Simulation summary

According to GW (G0W0 from r2SCAN), chalcopyrite CuAlSe2 has a quasiparticle weight at valence top of 0.72 and a quasiparticle weight at conduction bottom of 0.80.

At the GW (G0W0 from r2SCAN) level, ordered Sc0.125Ga0.875N in #8 shows a quasiparticle weight at valence top of 0.78, a quasiparticle weight at conduction bottom of 0.82 and a computed band gap with spin-orbit coupling of 3.57 eV.